Calculated properties

With r2SCAN, we obtain for Cu13Ta2Nb10O36 in C2/m a density of 5.35 g cm⁻³, a cohesion energy of 5.93 eV atom⁻¹ and an electronic DOS g(EF) of 0.181 per eV per atom.
With r2SCAN, we obtain for Y₃Ni₂Si₂ in Immm an atomic volume of 20.1 Å^3/atom.